r2SCAN with HSE06 band edges predicts that a C-on-O substitution (C_O) in rhombohedral SmOF (in the growth that favours it most) (remark: further charges may be stable) has an energy of defect formation with the Fermi level at the gap centre of 3.88 eV.